DFT results

Formula	Case	Functional	Remark	Result
a-TiO (atomic ratio Ti:O = 33.3:66.7)	H at an interstitial site, mean of the individual site values, EF at the valence band top, Δμ = 0 relative to the H2 molecule	DFT-HSE06	this method failed its lab check; a learned potential made the glass; the carrier often lies away from the defect	formation energy (charge 0) -0.08 eV
a-HfSiNO (atomic ratio Hf:Si:N:O = 18.2:18.2:18.2:45.5)	O vacancy, mean of the individual site values, EF at the valence band top, Δμ = 0 relative to the O2 molecule	DFT-r2SCAN	the same calculation in HSE06 failed its lab check in oxides; a learned potential made the glass	formation energy (charge +2) 1.77 eV; formation energy (charge +1) 4.14 eV; formation energy (charge 0) 5.57 eV; formation energy (charge -1) 8.67 eV; formation energy (charge -2) 11.90 eV
a-WO (atomic ratio W:O = 25:75)	Cl at an interstitial site, mean of the individual site values, EF at the valence band top, Δμ = 0 relative to the Cl2 molecule	DFT-r2SCAN	the same calculation in HSE06 failed its lab check; a learned potential made the glass	formation energy (charge +1) -1.02 eV; formation energy (charge 0) 0.69 eV; formation energy (charge -1) 1.31 eV
a-InGaZnO (atomic ratio In:Ga:Zn:O = 14.3:14.3:14.3:57.1)	H at an interstitial site, mean of the individual site values, EF at the valence band top, Δμ = 0 relative to the H2 molecule	DFT-HSE06	this method failed its lab check; a learned potential made the glass; only 1 of 12 sites gave a value; the carrier often lies away from the defect	formation energy (charge 0) 0.73 eV
a-AlNO (atomic ratio Al:N:O = 42.9:14.3:42.9)	Ti-for-Al substitution, mean of the sampled sites, εF = ε_VBM, elemental reference states ω-Ti and fcc Al	DFT-r2SCAN	the same calculation in HSE06 failed its lab check in oxides; a learned potential made the glass	formation energy (charge +1) -1.26 eV; formation energy (charge 0) 1.01 eV; formation energy (charge -1) 4.78 eV
a-SiO (atomic ratio Si:O = 33.3:66.7)	F at an interstitial site, mean of the individual site values, EF at the valence band top, Δμ = 0 relative to the F2 molecule	DFT-r2SCAN	the same calculation in HSE06 failed its lab check; a learned potential made the glass	formation energy (charge 0) -0.48 eV; formation energy (charge -1) 1.29 eV
a-SiNO (atomic ratio Si:N:O = 40:40:20)	Tl-for-Si substitution, averaged over sites, EF − Ev = 0, reservoirs hcp Tl and elemental Si	DFT-r2SCAN	the same calculation in HSE06 failed its lab check in oxides; a learned potential made the glass	formation energy (charge 0) 7.16 eV; formation energy (charge -1) 7.52 eV; formation energy (charge -2) 10.22 eV
rubidium bromide	Schottky-type pair of vacancies, rock-salt	DFT-HSE06	-	formation energy (far apart and fully charged) 1.94 eV